First-principles data

r2SCAN+rVV10 run on SnSbSe2Cl (No. 160) finished: density = 5.18 g/cm³, energy above competing phases = 61 meV/atom, cohesive energy = 3.14 eV/atom
r2SCAN+rVV10 run on Mn6As2Se3 (No. 160) finished: density = 5.69 g/cm³, energy above competing phases = 32 meV/atom, cohesive energy = 3.84 eV/atom
r²SCAN run on LiFe3O5 (P1) finished: density = 3.70 g/cm³, cohesive energy = 5.01 eV/atom
PBEsol run on ordered W0.2Mo0.8Te0.8Se1.2 (No. 8) finished: density = 7.72 g/cm³
r2SCAN+rVV10 run on AlNbCl8 (No. 63) finished: density = 2.52 g/cm³, energy above competing phases = 20 meV/atom, cohesive energy = 3.77 eV/atom
r²SCAN run on LiIrO3 (C2/c) finished: density = 7.10 g/cm³, cohesive energy = 4.62 eV/atom
r²SCAN run on Rb2Au3Hg (No. 51) finished: density = 9.10 g/cm³, energy above competing phases = 28 meV/atom, cohesive energy = 2.32 eV/atom, states at Fermi level = 0.27 per eV per atom
r2SCAN+rVV10 run on CdSn5Te6 (No. 156) finished: density = 6.17 g/cm³, energy above competing phases = 27 meV/atom, cohesive energy = 3.10 eV/atom
r²SCAN run on PaScTc2 (Fm-3m) finished: density = 10.67 g/cm³, cohesive energy = 6.09 eV/atom, states at Fermi level = 0.65 per eV per atom
r2SCAN+rVV10 run on PbO·2H2O (No. 36) finished: density = 4.73 g/cm³, energy above competing phases = 71 meV/atom, cohesive energy = 3.67 eV/atom
PBEsol run on Li2NiAl (No. 216) finished: density = 3.29 g/cm³, states at Fermi level = 0.45 per eV per atom
r2SCAN+rVV10 run on ordered LiSr0.5Ca0.5H3 (No. 123) finished: density = 2.42 g/cm³, energy above competing phases = 22 meV/atom
r²SCAN run on Zr5Sb3 (P63/mcm) finished: density = 7.55 g/cm³, energy above competing phases = 21 meV/atom, cohesive energy = 5.28 eV/atom, states at Fermi level = 0.69 per eV per atom
r²SCAN run on Ni2BeSi (No. 225) finished: density = 6.55 g/cm³, cohesive energy = 4.96 eV/atom, states at Fermi level = 0.39 per eV per atom
r2SCAN+rVV10 run on Bi3O4Cl (No. 123) finished: density = 8.77 g/cm³, energy above competing phases = -10 meV/atom, cohesive energy = 3.96 eV/atom
r²SCAN run on Sr2BeCrN4 (No. 36) finished: density = 4.54 g/cm³, energy above competing phases = 3 meV/atom, cohesive energy = 4.83 eV/atom
r2SCAN+U run on Ti2VO5 (No. 15) finished: density = 4.40 g/cm³, energy above competing phases = 11 meV/atom
r²SCAN run on CaBe2N2 (No. 140) finished: density = 2.73 g/cm³, energy above competing phases = -92 meV/atom, cohesive energy = 5.13 eV/atom
r²SCAN run on CsCuCo2O6 (P-1) finished: density = 4.65 g/cm³, energy above competing phases = 30 meV/atom, cohesive energy = 4.25 eV/atom
r2SCAN+rVV10 run on PdCl2 (C2/c) finished: density = 4.28 g/cm³, energy above competing phases = 31 meV/atom, cohesive energy = 3.04 eV/atom [expt.: PdCl2 (phase not stated): cohesive energy 2.83 eV per atom (heats of formation); PdCl2 (rhombic, Pnnm): density 4 g/cm³]
r2SCAN+U run on Li2FeInO4 (Pm) finished: density = 4.35 g/cm³, energy above competing phases = 66 meV/atom
r2SCAN+rVV10 run on Li3I2Cl (No. 119) finished: density = 3.13 g/cm³, energy above competing phases = 28 meV/atom, cohesive energy = 3.10 eV/atom
PBE run on ScNbN2 (No. 194) finished: density = 6.33 g/cm³, energy above competing phases = -124 meV/atom, cohesive energy = 7.06 eV/atom, states at Fermi level = 0.00 per eV per atom
r²SCAN run on Cs2TeBr2F4 (No. 139) finished: density = 3.66 g/cm³, energy above competing phases = 71 meV/atom, cohesive energy = 3.24 eV/atom